Calculated properties

crystal & symmetry & functional & result \\
\hline
VInO$_{4}$ & I4$_{1}$/a & PBEsol & volume of the unit cell 262.1 Å³; number of formula units Z 4 \\
GaPt$_{2}$CaGe & I4mm & HSE06 & volume of the unit cell (10 atoms) 186.5 Å³ \\